Simulation summary

CsPb2I4Cl (space group I4/mcm, tetragonal) was studied in r2SCAN+rVV10, where its mass density equals 5.95 g cm⁻³, its energy above the convex hull of competing phases equals 17 meV atom⁻¹ and its atomization energy per atom equals 2.91 eV/atom.
Within r2SCAN+rVV10, AgGaP2S6 (space group P2/c, monoclinic) is found to have a mass density of 3.47 g cm⁻³, an energy above the convex hull of competing phases of 20 meV atom⁻¹ and an atomization energy per atom of 3.57 eV/atom.
hexagonal TiB2 was studied in r2SCAN, where its mass density equals 4.52 g cm⁻³, its energy above the convex hull of competing phases equals -258 meV atom⁻¹, its atomization energy per atom equals 6.80 eV/atom and its DOS at the Fermi level equals 0.12 per eV per atom. Measurements on TiB2 (P6/mmm) find a density of 4.5 g/cm³ (whisker) and a cohesive energy of 1860 kJ/mol, or 6.426 eV per atom.
Cs2CaTe2 (space group Ibam, orthorhombic) was studied in r2SCAN+rVV10, where its mass density equals 3.80 g cm⁻³, its energy above the convex hull of competing phases equals 46 meV atom⁻¹ and its atomization energy per atom equals 3.24 eV/atom.
Li5YS4 (space group R3m) was studied in r2SCAN, where its mass density equals 2.29 g cm⁻³, its energy above the convex hull of competing phases equals 40 meV atom⁻¹ and its atomization energy per atom equals 4.10 eV/atom.
Within r2SCAN, Ba2AcTaO6 (space group C2/m, monoclinic) is found to have a mass density of 7.71 g cm⁻³ and an atomization energy per atom of 6.59 eV/atom.
KSn2SbTe (space group R3m) was studied in r2SCAN+rVV10, where its mass density equals 5.19 g cm⁻³, its energy above the convex hull of competing phases equals 35 meV atom⁻¹ and its atomization energy per atom equals 3.06 eV/atom.
K2SiP2 (space group Ibam, orthorhombic) was studied in PBE, where its mass density equals 2.01 g cm⁻³ and its atomization energy per atom equals 3.16 eV/atom.
CdMnOF2 (space group Cc) was studied in r2SCAN+U, where its mass density equals 5.55 g cm⁻³.
Within PBE, Li3AlSb2 (space group I-42d, tetragonal) is found to have a mass density of 3.56 g cm⁻³, an energy above the convex hull of competing phases of -10 meV atom⁻¹ and an atomization energy per atom of 2.77 eV/atom.
Within r2SCAN, LiLaSn2 (space group Cmcm, orthorhombic) is found to have a mass density of 6.28 g cm⁻³, an energy above the convex hull of competing phases of -6 meV atom⁻¹, an atomization energy per atom of 3.72 eV/atom and a DOS at the Fermi level of 0.26 per eV per atom.
Within r2SCAN+U, KCrI2F2 (space group P-62m) is found to have a mass density of 3.99 g cm⁻³ and an energy above the convex hull of competing phases of 67 meV atom⁻¹.
Within r2SCAN, Ti2TcB2 (space group P4/mbm, tetragonal) is found to have a mass density of 6.46 g cm⁻³, an energy above the convex hull of competing phases of -37 meV atom⁻¹, an atomization energy per atom of 6.52 eV/atom and a DOS at the Fermi level of 0.22 per eV per atom.
Pb2Sb4Te2Se3 (space group R-3m, rhombohedral) was studied in PBE, where its mass density equals 6.73 g cm⁻³, its energy above the convex hull of competing phases equals 9 meV atom⁻¹, its atomization energy per atom equals 2.95 eV/atom and its DOS at the Fermi level equals 0.024 per eV per atom.
defect chalcopyrite MgGa2Se4 was studied in rev-vdW-DF2, where its mass density equals 4.46 g cm⁻³ and its energy above the convex hull of competing phases equals -7 meV atom⁻¹.
TaMoN (space group P4/nmm, tetragonal) was studied in r2SCAN, where its mass density equals 13.06 g cm⁻³, its energy above the convex hull of competing phases equals 16 meV atom⁻¹ and its DOS at the Fermi level equals 0.236 per eV per atom.
Ca(OH)I (space group C2/m) was studied in r2SCAN+rVV10, where its mass density equals 3.71 g cm⁻³, its energy above the convex hull of competing phases equals -57 meV atom⁻¹ and its atomization energy per atom equals 4.25 eV/atom.
Within PBE, MnPbAs (space group P4/nmm) is found to have a mass density of 8.46 g cm⁻³, an energy above the convex hull of competing phases of 143 meV atom⁻¹, an atomization energy per atom of 3.29 eV/atom and a DOS at the Fermi level of 0.51 per eV per atom.
Al3AsO6 (space group R-3) was studied in r2SCAN+rVV10, where its mass density equals 4.02 g cm⁻³, its energy above the convex hull of competing phases equals 9 meV atom⁻¹ and its atomization energy per atom equals 5.98 eV/atom.
Ra3BiO3Br3 (space group Pnma, orthorhombic) was studied in r2SCAN+rVV10, where its mass density equals 6.70 g cm⁻³, its energy above the convex hull of competing phases equals 8 meV atom⁻¹ and its atomization energy per atom equals 4.46 eV/atom.
BaBiRuO5 (space group C2/c, monoclinic) was studied in r2SCAN, where its mass density equals 7.46 g cm⁻³ and its atomization energy per atom equals 4.73 eV/atom.
AgSrO2 (space group P4/mmm, tetragonal) was studied in r2SCAN+rVV10, where its mass density equals 6.47 g cm⁻³, its energy above the convex hull of competing phases equals -10 meV atom⁻¹, its atomization energy per atom equals 4.42 eV/atom and its DOS at the Fermi level equals 0.15 per eV per atom.
Within r2SCAN, La2MgGeO6 (space group R-3, rhombohedral) is found to have a mass density of 6.66 g cm⁻³, an energy above the convex hull of competing phases of -22 meV atom⁻¹ and an atomization energy per atom of 6.17 eV/atom.
Within r2SCAN, UGe2 (space group Cmmm, orthorhombic) is found to have a mass density of 9.99 g cm⁻³, an energy above the convex hull of competing phases of -35 meV atom⁻¹, an atomization energy per atom of 4.81 eV/atom and a DOS at the Fermi level of 0.54 per eV per atom.